Task: estimate the r2SCAN+U+rVV10 result for WTeBr₉ (P2₁/m, monoclinic).
Answer: average spin moment m_s per W site including the moments it induces 1 μB

Q: What does DFT (r2SCAN) give for Ca4Ni13C4 (Cmmm)?
A: The mean net atomic charge of Ca from Bader analysis is 1.34 e, the mean net atomic charge of Ni from Bader analysis is -0.11 e and the mean net atomic charge of C from Bader analysis is -0.97 e.

Q: What does DFT (r2SCAN) give for β-CuSCN (P6₃mc, hexagonal)?
A: The energy above hull (E_hull) is 286 meV/atom, the cohesive energy is 4.68 eV/atom and the theoretical density is 2.98 g/cm³.
When CuSCN (phase not stated) is measured, the density is 2843 kg/m³, or 2.843 g/cm³ (298 K).

Task: estimate the DFT (r2SCAN) result for BaSr₂H₆ (Immm, orthorhombic).
Answer: minimum strontium–hydrogen bond distance d_min 2.55 angstrom and minimum barium–hydrogen bond distance d_min 2.67 angstrom